First-principles data

* Al3Mg [R-3m, no. 166]: r2SCAN, harmonic, at constant volume harmonic heat capacity at 298 K by r2SCAN 91.2 J/(mol K)